First-principles data

## cubic VC
PBEsol results
unit-cell volume: 70.19 Å³
number of atoms in the cell: 8

## IrCuZn4Si2 (P-6m2, hexagonal)
PET-OMAD-S (machine-learned potential) results
unit cell volume: 113.9 Å³
number of atoms in the cell: 8
volume per atom: 14.24 Å³

## GeB2O4 (Pbcn, orthorhombic)
r2SCAN results
unit cell volume: 305.2 Å³
number of atoms in the cell: 28

## TaHO2 (R3m, rhombohedral)
r2SCAN+rVV10 results
unit-cell volume (hexagonal axes, Z = 3): 115.9 Å³

## C20H8F2Mn2O8S2 (P-1, triclinic)
r2SCAN+rVV10 results
volume of the conventional unit cell: 524.7 Å³
number of formula units Z: 1
volume per atom: 12.49 Å³

## Ti2AlSi (I4/mmm, tetragonal)
PBE results
unit cell volume: 121.4 Å³
number of atoms in the cell: 8
volume per atom: 15.17 Å³

## Ti3MoAl2 (P-3m1, trigonal)
PBE results
volume of the unit cell (Z = 2): 193.1 Å³

## RhIn (R-3m, rhombohedral)
LDA results
unit-cell volume (hexagonal axes, 6 atoms): 94.45 Å³